DFT results

YAlO3 (Imma, #74); DFT-r2SCAN; electron effective mass along the a axis 0.63 m₀; effective electron mass in the b direction 0.75 m₀; electron mass parallel to the c-axis 1.2 m₀
SrMg9Ga2 (I41/amd); DFT-r2SCAN; unscreened Drude plasma frequency ħω_p 3.37 eV; smallest eigenvalue of the unscreened plasma frequency tensor 3.15 eV; lowest bulk plasmon energy 11.15 eV; Q_LSP (−ε′/ε″) at 633 nm 0.97; solar-weighted absorptance of an optically thick sample 24 %; T_vis of a 10 nm film 17 %
Ti5O9 (P1, #1); r2SCAN+U; dNN(Ti–O) 1.82 angstrom
ordered CuAlTe0.5Se1.5 (C2, #5), T/K = 300; DFT-r2SCAN; lattice thermal conductivity along the a axis 6.0 W/(m·K); lattice thermal conductivity along the b axis 5.4 W/(m·K); lattice thermal conductivity along the c axis 5.7 W/(m·K)
chalcopyrite CdSiP2, P on the Si site; DD-RSH-CAM (remark: further charges may be stable); trap level Et − Ev (+/-) 1.84 eV; trap depth Ec − Et (+/-) 0.20 eV
ordered FeSe1.5S0.5 (Pm, #6); DFT-r2SCAN; Fröhlich α (electrons) 0.317; electron polaron stabilization energy 13 meV; electron polaron mass 2.0 m₀; αh 0.194; polaronic binding energy of a hole 8.2 meV; polaron-renormalized hole effective mass 0.79 m₀
Rb3Ac3PuS8 (R-3m, #166); r2SCAN+rVV10; energy above the convex hull 47 meV per atom; cohesion energy 4.90 eV/atom; D_calc 4.75 g/cc; formation energy with SOC -2.084 eV/atom
Sc4RhPt2Ag (R-3m, #166); DFT-r2SCAN; lightness (L*) 75; colour parameter a* -2; CIE b* 30; chroma C* 30
ZrV(PO4)2 (C2/m, #12); r2SCAN+U; EFG tensor eigenvalue Vzz for Zr -9.57 ×10²¹ V/m²; asymmetry parameter η of the Zr EFG tensor 0.44; abs(CQ) for Zr 40.7 MHz; frequency of the uppermost Zr NQR line 11.8 MHz; EFG tensor eigenvalue Vzz for V -6.40 ×10²¹ V/m²; asymmetry parameter η of the V EFG tensor 0.07
Ni (111)–CuAlO2 (01−12) interface; r2SCAN+rVV10 (remark: this method failed a lab check: a work of adhesion's change between two substrates); work of interfacial separation per unit area 1.47 J m⁻²; interfacial work of adhesion (bounded above by 2γ of the metal) 1.47 J m⁻²; contact angle θ 114 °
Ag2PbAuCl8 (P2/m, #10); DFT-HSE06; calculated Eg (one spin channel) 0.89 eV
SrYAlTiO6 (R3, #146); DFT-r2SCAN; D_calc 5.23 g/cc; formation energy ΔEcp relative to the most competing phases 56 meV per atom; cohesion energy 6.61 eV/atom